crystal	symmetry	case	functional	remark	result
trigonal Tl<sub>3</sub>Sc(PO<sub>4</sub>)<sub>2</sub>	P-3m1	-	r2SCAN shifted to the HSE06 gap	-	RI (long-wavelength limit) 2.00; optical dielectric constant 4.00; n at 589 nm 2.05; long-wavelength birefringence 0.067; birefringence (λ = 589 nm) 0.078; Abbe number 26
tetragonal RuIr<sub>2</sub>Zn	P4/mmm	-	r²SCAN	-	interband ε<sub>2</sub> at 0.5 eV 89; interband ε<sub>2</sub> at 0.75 eV 71; interband ε<sub>2</sub> at 1 eV 76; interband ε<sub>2</sub> at 1.25 eV 64; interband ε<sub>2</sub> at 1.5 eV 41; interband ε<sub>2</sub> at 2 eV 28
triclinic In<sub>6</sub>PAsSb<sub>4</sub>	P1	-	r²SCAN	-	a 4.489 Å; cell parameter along the b axis 7.407 Å; unit-cell parameter c 11.89 Å
rhombohedral Sr<sub>3</sub>Sc<sub>4</sub>O<sub>9</sub>	R3	(10-17) face	r²SCAN	-	surface energy per unit area 1.21 J/m2
trigonal KAgTiF<sub>6</sub>	P312	keeping the KAgZrF<sub>6</sub> lattice	HSE06+BSE	-	binding energy of the lowest Q = 0 exciton 2.601 eV; first bright exciton energy E<sub>X</sub> 2.226 eV
rhombohedral Ag<sub>6</sub>SbAsS<sub>6</sub>	R3	-	HSE06 with spin–orbit coupling	-	Seebeck coefficient S<sub>a</sub> of the undoped material at 900 K 142 μV K⁻¹; Seebeck tensor component S<sub>cc</sub> at 900 K without doping -511 μV K⁻¹
monoclinic KAsH	C2/m	-	r²SCAN	-	energy separation between the two highest valence bands 2.39 eV
Pm-3n trivanadium silicide (110)/Fm-3m potassium sulfide (111) junction	-	-	r2SCAN+rVV10	this method failed a lab check: work of separation	W<sub>sep</sub> 0.79 J/m2
Y2RuZn	P4/mmm	-	r²SCAN	-	ε′(633 nm) 0.04; optical dielectric constant (imaginary part, 633 nm) 18
monoclinic C<sub>8</sub>H<sub>20</sub>N<sub>2</sub>O<sub>9</sub>	C2/c	-	r2SCAN+rVV10	-	EFG V<sub>zz</sub> (N) 2.51 ×10²¹ V/m²; asymmetry parameter η of the N EFG tensor 0.34; absolute value of the nuclear quadrupole coupling constant of nitrogen 1.24 MHz; highest zero-field quadrupole resonance frequency of the N nuclei 1.04 MHz
Ti4CN3	Pm-3m	-	r²SCAN	-	unscreened plasma frequency 6.5 eV; RMS Fermi speed 0.66 ×10⁶ m/s; total density of states at E<sub>F</sub> (spin up + spin down) 0.36 per eV per atom; electron–phonon coupling constant λ 0.58; transport EPC parameter 0.79; phonon energy at which the cumulative transport electron-phonon coupling reaches half its total 31 meV
rhombohedral VMnRu<sub>4</sub>Si<sub>2</sub>	R-3m	-	r²SCAN	-	n(V 3d) per atom summed over filled states 3.7; occupied V 3d band center relative to the Fermi level -3.49 eV; n(Mn 3d) per atom summed over filled states 5.6; occupied Mn 3d band center relative to the Fermi level -3.03 eV; n(Ru 4d) per atom summed over filled states 7.5; occupied Ru 4d band center relative to the Fermi level -3.38 eV
orthorhombic Be<sub>2</sub>PN<sub>3</sub>	Cmc2<sub>1</sub>	interstitial Cu (Cu<sub>i</sub>)	HSE	-	E(1+/2+) - E<sub>VBM</sub> 0.88 eV; E<sub>CBM</sub> - E(1+/2+) 5.45 eV
P-3m1 discandium carbide (0001)/P3<sub>1</sub>21 germanium dioxide (10-10) junction	-	-	r2SCAN+rVV10	-	minimum distance across the interface d<sub>min</sub> 2.18 Å
trigonal MgMnTeO<sub>6</sub>	P-31c	-	r2SCAN+U	-	maximum phonon frequency 733 cm⁻¹; centroid of the phonon DOS 426 cm⁻¹; T<sub>D</sub> derived from the average phonon frequency 817 K; largest frequency gap in the phonon band structure 54 cm⁻¹; ZPE 79.2 meV per atom; mass-specific isochoric heat capacity at 298 K 0.519 J/g·K
Pbcm CaNb<sub>2</sub>O<sub>4</sub>(100)/F-43m gallium arsenide (110) junction	-	-	r2SCAN+rVV10	-	minimum distance across the interface d<sub>min</sub> 2.59 Å
I4/mmm indium(110)/I23 Bi<sub>12</sub>GeO<sub>20</sub>(100) junction	-	-	r2SCAN+rVV10	-	minimum distance across the interface d<sub>min</sub> 2.10 Å
tetragonal MnNi<sub>9</sub>Al<sub>2</sub>	P4/mmm	-	r²SCAN	-	magnetic moment 0.60 Bohr magnetons per atom
monoclinic CaPd<sub>2</sub>F<sub>6</sub>	C2/c	-	r2SCAN with spin–orbit coupling	The undoped crystal's own electrons and holes change the coefficient by 10 μV/K or more up to 10¹⁹ per cm³ at 900 K, and the second set's often at heavier doping and lower temperature too. Those values hang on the gap, and on giving electrons and holes the same relaxation time. r2SCAN usually makes a gap too narrow. HSE06 gives these bands a gap of 2.71 eV	undoped Seebeck coefficient α at 600 K (scattering rate ∝ DOS) 431 μV K⁻¹; undoped Seebeck coefficient α at 900 K (scattering rate ∝ DOS) 315 μV K⁻¹
orthorhombic HfZn	Cmcm	-	r²SCAN	-	density of states at the Fermi level with spin-orbit coupling 0.77 per eV per atom; cohesive energy with SOC 3.97 eV per atom
tetragonal AgCu<sub>2</sub>SbS<sub>4</sub>	I-42m	at a temperature of 300 K	r²SCAN	-	ω at 50% κ<sub>ph</sub> accumulation (100 nm grains) 41 cm⁻¹; ω at 90% κ<sub>ph</sub> accumulation (100 nm grains) 103 cm⁻¹
tetragonal Li<sub>2</sub>PuPN	I4/mcm	-	r²SCAN	-	closest Li–N contact distance 2.17 Å; closest Pu–N contact distance 2.19 Å; closest Li–P contact distance 2.59 Å
hexagonal LaZrPd<sub>4</sub>Al<sub>2</sub>	P-6m2	-	r²SCAN	-	orbital-resolved DOS at E<sub>F</sub> for La 5d (eV⁻¹ per La atom) 1.08; orbital-resolved DOS at E<sub>F</sub> for La 4f (eV⁻¹ per La atom) 0.093; orbital-resolved DOS at E<sub>F</sub> for Zr 4d (eV⁻¹ per Zr atom) 1.23; orbital-resolved DOS at E<sub>F</sub> for Pd 4d (eV⁻¹ per Pd atom) 0.20; orbital-resolved DOS at E<sub>F</sub> for Al 3p (eV⁻¹ per Al atom) 0.76
tetragonal ZrSnO<sub>4</sub>	I4<sub>1</sub>md	-	GGA-PBEsol	without LO-TO splitting	maximum zone-center phonon frequency (no LO-TO splitting) 754 cm⁻¹
monoclinic BeAl<sub>2</sub>SiN<sub>4</sub>	Pc	(110) face	r2SCAN+rVV10	may be polar	surface energy per unit area 2.60 J/m2
cubic ordered Mg<sub>0.5</sub>Zn<sub>0.5</sub>Al<sub>2</sub>O<sub>4</sub>	F-43m	-	r²SCAN	-	calculated density 4.10 g/cm^3; ΔE vs. competing phases -1 meV per atom; cohesive energy per atom 5.95 eV per atom
C4H6N11NaO2	C2/c	-	r2SCAN+rVV10	-	m<sub>e</sub>* (29° from [101]) 1.5 m_e; electron mass parallel to the b-axis 4.2 m_e; m<sub>e</sub>* (15° from [10−1]) 19 m_e
stannite-type Cu<sub>2</sub>ZnSiTe<sub>4</sub>	-	under biaxial strain of +2.4% in the (100) plane, other dimensions fixed	r²SCAN	-	softest optical mode frequency at q = 0 (negative if unstable) 59.73 cm⁻¹
orthorhombic ordered Ga<sub>0.25</sub>In<sub>0.75</sub>N	Imm2	-	HSE	-	volume per atom 13.9 Å3/atom
orthorhombic FeCo<sub>2</sub>Pt<sub>5</sub>	Amm2	-	GGA-PBEsol	-	volume per atom 13.7 Å3/atom
Y2SiS5	P21/c	-	r²SCAN	-	bulk modulus B<sub>0</sub> 69 GPa
monoclinic Ag<sub>5</sub>SiTe<sub>6</sub>	C2/m	-	r2SCAN+rVV10	-	unscreened Drude ħω_p 3.48 eV; minimum Drude plasma frequency over polarization directions 3.22 eV; lowest bulk plasmon energy 15.14 eV; quasi-static Q<sub>LSPR</sub> (−ε<sub>1</sub>/ε<sub>2</sub>) at 633 nm 0.12; opaque-surface solar absorptance α<sub>sol</sub> 44 %; daylight transmission at 10 nm thickness 48 %